DFT results

hcp platinum was studied in r²SCAN+rVV10, where its density of states within about 0.2 eV of the Fermi energy equals 1.597 states/eV per atom.

Cu2In2Sn in P-3m1 (on the lattice of Rh2In2Sn) was studied in GGA-PBEsol, where its density of states within about 0.2 eV of the Fermi energy equals 0.340 states/eV per atom, its Drude plasma energy ħω_p averaged over directions equals 7.611 eV, its ħω_p,ab equals 7.815 eV, its ωp ∥ c equals 7.187 eV, its ⟨ρλ⟩ (orientational average) equals 9.415 10⁻¹⁶ Ω m² and its ρλ perpendicular to the c-axis equals 8.954 10⁻¹⁶ Ω m².

MoRu2Ni in P4/mmm, no. 123 was studied in AM05, where its density of states within about 0.2 eV of the Fermi energy equals 0.683 states/eV per atom and its Fermi-surface average of vF equals 4.509 10⁵ m/s.

BaCu4As2 in Cmmm (at 10 GPa) was studied in optB86b-vdW, where its density of states within about 0.2 eV of the Fermi energy equals 0.361 states/eV per atom.

cadmium(II) selenide in Fm-3m, no. 225 (+1.2% biaxial strain in the (110) plane) was studied in r2SCAN meta-GGA, where its density of states within about 0.2 eV of the Fermi energy equals 0.144 states/eV per atom, its elastic strain energy equals 2.419 meV/atom, its ⟨σ∥⟩ (tension positive) equals 1.383 GPa and its Fermi-surface average of vF equals 3.072 10⁵ m/s.

uranium boron carbide in Cmcm, no. 63 (+2.4% biaxial strain in the (001) plane, other dimensions held) was studied in PBEsol+SOC, where its density of states within about 0.2 eV of the Fermi energy equals 1.577 states/eV per atom, its elastic strain energy equals 23.57 meV/atom and its ⟨σ∥⟩ (tension positive) equals 12.39 GPa.

CrRu5 in Cmmm, no. 65 was studied in r2SCAN meta-GGA, where its density of states within about 0.2 eV of the Fermi energy equals 1.154 states/eV per atom.

ScHf2N in Cmmm was studied in DFT-LDA, where its density of states within about 0.2 eV of the Fermi energy equals 0.665 states/eV per atom and its Fermi-surface average of vF equals 3.800 10⁵ m/s.